formula; space group; case; theory; total magnetic moment per atom [μB per atom]
tetragonal SrEuVO2Br2; I4mm, no. 107; -; r²SCAN+U; 1.0
rhombohedral Ir2Si3Te3; R-3, no. 148; -; r²SCAN+rVV10; 0.0
tetragonal Ba5In2As; I4/mcm, no. 140; -; r2SCAN meta-GGA; 0.0
rhombohedral Zr3B2N2; R3m, no. 160; -; r2SCAN meta-GGA; 0.0
trigonal TlMnAsI6 (11-20); P312, no. 149; film 11.0 angstroms in thickness; GAM; 0.6
monoclinic AgV2Br8; C2/m, no. 12; -; r²SCAN+U+rVV10; 0.3
FeIr2Al4; R-3m; -; r2SCAN meta-GGA; 0.3
Ti2Mn2Rh2AlGe; P-4m2; -; r2SCAN meta-GGA; 0.1
trigonal Al3CO2; P321, no. 150; -; r²SCAN+rVV10; 0.0
Ra2US6; P42/nmc; -; r²SCAN+rVV10; 0.2
monoclinic NH4VBP2O8(OH); P21/c, no. 14; -; r²SCAN+U; 0.0
tetragonal Fe2Mg2OTe3; P-4m2, no. 115; AFM ↑↓↑↓; LDA+U; 0.0
triclinic (NH4)2Co(H2P2O7)2·2H2O; P-1, no. 2; -; r²SCAN+U+rVV10; 0.1
CrO(OH); R3m; -; r²SCAN+U+rVV10; 0.0
monoclinic Sr2PtZn3; Cm, no. 8; -; r2SCAN meta-GGA; 0.0
SrMgZnTeO6; P-3; -; r2SCAN meta-GGA; 0.0
orthorhombic MgMn2Se3; Immm, no. 71; -; r2SCAN meta-GGA; 0.0
TlLaW2O8; C2/c; -; r²SCAN+rVV10; 0.0
trigonal PaGeMoO6; P-31c, no. 163; -; r²SCAN+U; 0.0
trigonal K2BaMnV2O8; P-3m1, no. 164; (11-20) in-plane biaxial strain of +1%; DFT (PBEsol); 0.4
orthorhombic Co3As; Cmcm, no. 63; -; r2SCAN meta-GGA; 1.2
LaRh2SbAs; P4/nmm; -; r2SCAN meta-GGA; 0.0
orthorhombic Ti12NiGa3; Pmmm, no. 47; -; r2SCAN meta-GGA; 0.0
CrTi2Te4; C2/m; -; TASK; 0.9